formula, symmetry, case, method, remark, result
AlNbRh₂(103) slab, P4/mmm, -, r2SCAN, -, specific surface energy 2.46 J/m2
AgCl₆KMg₂, C2/c, -, r2SCAN+rVV10, -, principal component of the electric field gradient at the potassium site -1.01 ×10²¹ V/m²; K quadrupolar asymmetry parameter ηQ 0.31; absolute value of the nuclear quadrupole coupling constant of potassium 1.47 MHz; highest pure quadrupole resonance frequency of potassium 0.745 MHz; principal component of the electric field gradient at the silver site -11.1 ×10²¹ V/m²; Ag quadrupolar asymmetry parameter ηQ 0.10
AgAu₃Bi₂In₂, Pmmm, -, PBEsol, -, volume per atom 21.6 Å³ per atom
PtRhV, Cmcm, -, r2SCAN, -, "optical dielectric constant (real part, 633 nm) 5.8; ε″(633 nm) 45"
Bi₂O₆Te, P2₁/c, p-type transport, r2SCAN with spin–orbit coupling, "The holes are so heavy that they may hop rather than move in bands, which the calculation assumes", (S²σ/τ)_max at T = 300 K 12 ×10¹⁰ W/(m K² s); (S²σ/τ)_max at T = 600 K 13 ×10¹⁰ W/(m K² s); (S²σ/τ)_max at T = 900 K 14 ×10¹⁰ W/(m K² s)
Al₂CrLa₃O₉, P-3m1, -, r2SCAN+U, -, formation enthalpy -3.52 eV/atom
S₂SeSn₃, P-3m1, -, r2SCAN+rVV10, -, volume per atom 25.0 Å³ per atom
Rb3TeBr, Pnma, -, r2SCAN+rVV10, -, nearest-neighbour bond length d(Rb–Br) 3.25 Å; nearest-neighbour bond length d(Rb–Te) 3.54 Å
Sc2NiP, P21/m, -, r2SCAN, -, d ln M/d ln V 2.29; bulk modulus B 112 GPa
Si₄₀N₄₀O₂₀ glass, -, "Pd_Si defect, ⟨…⟩ over sites", HSE06, this method missed its lab check in oxides; a learned potential made the glass, vertical CTL (-1 → -2) vs. VBM 3.07 eV; vertical (Franck–Condon) -1 → -2 transition level below the CBM 1.62 eV; vertical CTL (-2 → -1) vs. VBM 1.39 eV; vertical (Franck–Condon) -2 → -1 transition level below the CBM 3.39 eV
Hf₃MgN₆Sc₂, C2/m, -, r2SCAN, -, "plasma frequency 5.32 eV; root mean square (RMS) electron velocity on the Fermi surface 8.23 ×10⁵ m/s; electrical resistivity times electron MFP 14.7 ×10⁻¹⁶ Ω m²; ωp,min 5.14 eV; largest principal plasma frequency 5.59 eV; resistivity–mean free path product along the best axis 13.4 ×10⁻¹⁶ Ω m²"
CuKP₄Zn, F222, -, HSE06, -, formation enthalpy -0.31 eV/atom
GeIr, F-43m, -, r2SCAN, -, volumetric mass density 10.69 g/cc; mean distance to the closest neighbouring atom 2.373 Å; unit cell dimension a 5.480 Å; closest interatomic contact involving iridium 2.373 Å
skutterudite P₁₂Ru₄Tb, -, -, r2SCAN, "metallic, and in good metals electrons carry most of the heat", ratio of bulk to shear moduli (K/G) 1.64; speed of longitudinal sound waves 7.32 km/s; shear wave velocity 4.25 km/s; vm 4.71 km/s; Debye temperature θD 564 K; theoretical minimum κL 1.4 W m⁻¹ K⁻¹
SrLaAgSn, F-43m, -, PBEsol, doubtful, direction-averaged Drude plasma frequency 2.203 eV; direction-averaged resistivity scaling figure of merit (ρ0λ) 50.01 10⁻¹⁶ Ω m²
AlHf₄P, P4/mcc, -, r2SCAN, -, computed band gap 0.00 eV